Calculations on Zr<sub>5</sub>Ti<sub>4</sub> in P6/mmm with r2SCAN yield an energy of formation of 0.05 eV per atom.

Calculations on TiCu<sub>3</sub>Au<sub>2</sub> in I4/mmm with r2SCAN yield an energy of formation of -0.14 eV per atom.

Calculations on K5MnH8 in Cmmm with r2SCAN yield an energy of formation of -0.19 eV per atom.

Calculations on CaHgO<sub>2</sub> in R-3m with r2SCAN yield an energy of formation of -1.92 eV per atom.

With r2SCAN, we obtain for RhIrAs<sub>6</sub> in C2/m an energy of formation of -0.49 eV per atom.

Calculations on Sr<sub>2</sub>CAs<sub>2</sub>ClBr in Cm with r2SCAN yield an energy of formation of -1.19 eV per atom.

Calculations on V2Mo2O11 in R-3m with r2SCAN+rVV10 yield an energy of formation of -2.17 eV per atom.

With r2SCAN+U, we obtain for FrMn<sub>2</sub>F<sub>6</sub> in Fd-3m an energy of formation of -2.96 eV per atom.

Calculations on ScTi<sub>5</sub>Co<sub>6</sub> in Immm with r2SCAN yield an energy of formation of -0.39 eV per atom.

Calculations on LaTiRuO6 in P312 with r2SCAN yield an energy of formation of -2.64 eV per atom.

Calculations on C<sub>30</sub>H<sub>24</sub>Mo<sub>4</sub>N<sub>6</sub>Ni<sub>2</sub>O<sub>14</sub> in P-1 with r2SCAN+rVV10 yield an energy of formation of -0.48 eV per atom.

Calculations on HfZrVSe<sub>6</sub> in R3 with rVV10 yield an energy of formation of -1.03 eV per atom.

With PBEsol, we obtain for IrCu in P4mm an energy of formation of 0.14 eV per atom.

With r2SCAN, we obtain for Cs<sub>2</sub>LiPO<sub>4</sub> in F-43m an energy of formation of -2.42 eV per atom.

Calculations on NbTi<sub>2</sub>SiC<sub>4</sub> in P3m1 with MACE-MPA-0 (machine-learned potential) yield an energy of formation of -0.07 eV per atom.

Calculations on La<sub>4</sub>SbP<sub>2</sub>S in P2/m with MS0 yield an energy of formation of -1.76 eV per atom.

With r2SCAN+U, we obtain for K<sub>2</sub>PuO<sub>4</sub> in I4/mmm an energy of formation of -2.46 eV per atom.

With PBEsol, we obtain for ordered Cd<sub>0.6</sub>Zn<sub>0.4</sub>S in I-4m2 an energy of formation of -0.68 eV per atom.

Calculations on SrAu2Cu in R-3m with HSE06 (remark: doubtful: it includes the strain energy of another functional's geometry) yield an energy of formation of -0.44 eV per atom.

With HSE06, we obtain for LaOH in R-3m an energy of formation of -2.32 eV per atom.

With PBEsol, we obtain for hexagonal InGaO<sub>3</sub> in P6<sub>3</sub>/mmc an energy of formation of -1.75 eV per atom.

Calculations on Ca<sub>3</sub>MgO in Pm-3m with PBEsol yield an energy of formation of -1.20 eV per atom.

Calculations on ZrSn<sub>3</sub>O<sub>8</sub> in Pmmm with PBEsol yield an energy of formation of -2.16 eV per atom.

Calculations on Ba<sub>2</sub>LaS<sub>3</sub> in P-3m1 with r2SCAN+SOC yield an energy of formation of -2.42 eV per atom.

Calculations on ordered In<sub>0.5</sub>Al<sub>1.5</sub>O<sub>3</sub> in Pbca with r2SCAN yield an energy of formation of -2.88 eV per atom.

Calculations on Nb<sub>2</sub>VAlB<sub>8</sub> in P6/mmm with r2SCAN yield an energy of formation of -0.58 eV per atom.

Calculations on Y<sub>4</sub>BiS<sub>2</sub> in Cmcm with r2SCAN+rVV10 yield an energy of formation of -1.66 eV per atom.

Calculations on NbPdP in Pnma with r2SCAN yield an energy of formation of -0.73 eV per atom.

Calculations on Ba4GeAs4 in P42/nmc with r2SCAN+rVV10 yield an energy of formation of -1.18 eV per atom.

With r2SCAN, we obtain for BaZnIn<sub>2</sub>Al in I-4m2 an energy of formation of -0.38 eV per atom.

With r2SCAN, we obtain for W<sub>35</sub>C<sub>37</sub> in P-6m2 an energy of formation of -0.11 eV per atom.

Calculations on Ga<sub>3</sub>SbN<sub>3</sub>As in P3m1 with r2SCAN yield an energy of formation of -0.12 eV per atom.